Calculated properties

At the MS-PBEl level, CuLa (P6_3/mmc) shows a volume of 25.1 Å³ per atom.

At the r2SCAN level, perovskite RuCaO3 (at a temperature of 600 K) shows a median free path (heat carriers) of 15 nm, a median speed (heat carriers) of 3.6 km/s and a median lifetime (heat carriers) of 3.6 ps.

According to MACE-MPA-0+D3(BJ) (machine-learned potential), SiCl3Br (Pmn2_1) has a lowest optical phonon at the zone centre (negative if imaginary) of 12.85 cm⁻¹.

According to G0W0 with the Bethe-Salpeter equation (from r²SCAN), ScLiGeS4 (Pnma) has a calculated optical gap by G0W0 and the Bethe-Salpeter equation of 2.91 eV, an energy of the lowest direct exciton by G0W0 and the Bethe-Salpeter equation of 2.93 eV and a calculated binding energy of the exciton that the optical gap counts of 0.38 eV.